Computed values

crystal	symmetry	case	functional	remark	result	expt.
CsAuF₆ (cesium gold fluoride)	No. 166	(0001) in-plane biaxial strain of -1%	HSE06	-	lowest zone-center optical phonon frequency (negative if imaginary) -26.29 cm⁻¹	-
Ca₂NI	No. 194	(101̄0)-plane biaxial strain: +3%, cell clamped out of plane	B3LYP	-	theoretical E_g (direct) 3.653 eV	-
BeO	P42/mnm	+4.5% biaxial strain in the (110) plane	r²SCAN0	-	theoretical E_g (direct) 9.495 eV	unstrained BeO (P63mc): band gap 10.59 eV (ground-state structure, not zinc-blende)
Y3Ir2Pd	Cmmm	-	r2SCAN	-	PDOS(E_F) of yttrium 4d orbitals per eV per atom of Y 0.33; PDOS(E_F) of iridium 5d orbitals per eV per atom of Ir 0.29; PDOS(E_F) of palladium 4d orbitals per eV per atom of Pd 0.17	-
C₆H₄Cl₂N₂NiS	No. 51	-	r²SCAN+rVV10	-	Ni 3d PDOS per atom integrated over occupied states 8.3; band center ε_3d − E_VBM of occupied Ni states -1.97 eV; C 2p PDOS per atom integrated over occupied states 2.8; band center ε_2p − E_VBM of occupied C states -5.09 eV; N 2p PDOS per atom integrated over occupied states 3.6; band center ε_2p − E_VBM of occupied N states -5.24 eV	-
RaPdPoO₆	No. 149	-	HSE06	-	theoretical E_g^dir 3.08 eV; theoretical electronic band gap E_g with SOC included 2.95 eV; theoretical direct band gap with SOC 3.01 eV	-
film of Os (0001) [P6₃/mmc] on TiO₂ (101) [P4₂/mnm]	-	-	r²SCAN+rVV10	this method failed a lab check: work of separation	work of separation W_sep 2.00 J/m2	-
intermetallic HfCrIr₂	No. 123	-	r2SCAN	-	PDOS(E_F) of hafnium 5d orbitals per eV per atom of Hf 0.29; PDOS(E_F) of chromium 3d orbitals per eV per atom of Cr 0.50; PDOS(E_F) of iridium 5d orbitals per eV per atom of Ir 0.31	-